TiMo2Al9 in Fmmm by r²SCAN => unit-cell volume (48 atoms) 722.2 Å³
Mg6MnAs2 in P3 by PBEsol => unit-cell volume (18 atoms) 359.7 Å³
Ca2ZnCdAs2 in P2/m by HSE06 => unit-cell volume 295.3 Å³, number of formula units Z 2
CsSnVO4 in P6_3mc by r2SCAN+rVV10 => unit-cell volume 309.1 Å³, number of formula units Z 2
GeMoO4 in P2_13 by r²SCAN => unit-cell volume (24 atoms) 384.5 Å³
Y2RuGe2 in C2/m by r²SCAN => unit-cell volume (20 atoms) 412.8 Å³
SrTiO3 in P4mm by PBEsol => unit-cell volume 58.87 Å³, number of atoms in the cell 5
CaZrSeO6 in P312 by HSE06 => unit-cell volume 116.1 Å³, number of atoms in the cell 9, volume per atom 12.90 Å³
MoGaF6 in Fm-3m by r²SCAN => unit-cell volume (Z = 4) 488.6 Å³
AlInGa4P2As4 in C222 by HSE06 => unit-cell volume (24 atoms) 549.2 Å³
Sc2Y in I4/mmm by PET-OMAD-S (machine-learned potential) => unit-cell volume 155.2 Å³, number of formula units Z 2, volume per atom 25.86 Å³
ReCl3 in R-3m by PBE (remark: it relaxed far from the starting structure) => unit-cell volume (hexagonal axes) 2304 Å³, number of atoms in the cell 72
LaPdCuSb2 in P4/nmm by r²SCAN => unit-cell volume (Z = 2) 224.2 Å³
Y12InGa6 in Im-3 by r²SCAN => unit-cell volume (Z = 2) 1034 Å³, volume per atom 27.21 Å³
PbSbO2Cl in Cmcm by PBE => unit-cell volume (Z = 4) 394.3 Å³, volume per atom 19.71 Å³
scheelite-type YVO4 in I41/a by r²SCAN => unit-cell volume 283.2 Å³, number of atoms in the cell 24
tetragonal Sr2MgWO6 by r²SCAN => unit-cell volume 246.8 Å³, number of atoms in the cell 20, volume per atom 12.34 Å³
Ga3AlN2P2 in Cm by PBEsol => unit-cell volume (16 atoms) 247.9 Å³
Pb4SSe2Te in R3m by HSE06 => unit-cell volume (hexagonal axes, 24 atoms) 716.5 Å³
ZrTaNb2N4 in P4mm by r2SCAN+SOC => unit-cell volume (8 atoms) 88.18 Å³, volume per atom 11.02 Å³
Ba2GdMoO6 in I4/m by r²SCAN => unit-cell volume (20 atoms) 302.0 Å³
CdHg2Zn2S5 in I-4m2 by PBEsol => unit-cell volume 452.0 Å³, number of formula units Z 2
Ta5Mo3 in P2/m by r²SCAN => unit-cell volume 136.0 Å³, number of formula units Z 1
Cr4AlB4 in Immm by r²SCAN => unit-cell volume (Z = 2) 159.1 Å³, volume per atom 8.840 Å³
C2H5N11O2 in P-1 by HSE06+D3 => unit-cell volume (Z = 2) 419.1 Å³, volume per atom 10.48 Å³
HgInGa4Te8 in P-42m by PET-MAD-S 1.6 (machine-learned potential) => unit-cell volume 460.7 Å³, number of formula units Z 1, volume per atom 32.91 Å³
layered LiTiO2 by PBEsol => unit-cell volume (hexagonal axes) 106.3 Å³, number of formula units Z 3
Hf2ZrS6 in R-3 by SevenNet-0+D3(BJ) (machine-learned potential) => unit-cell volume (hexagonal axes) 582.2 Å³, number of formula units Z 3
AlTiN2 in P4/mmm by r²SCAN => unit-cell volume 36.04 Å³, number of formula units Z 1
CsIF in I4/mmm by r²SCAN => unit-cell volume 413.5 Å³, number of formula units Z 4
Si3C5 in P3m1 by PBE => unit-cell volume 75.74 Å³, number of atoms in the cell 8
LaSi2 in P4332 by r²SCAN => unit-cell volume (12 atoms) 266.8 Å³, volume per atom 22.23 Å³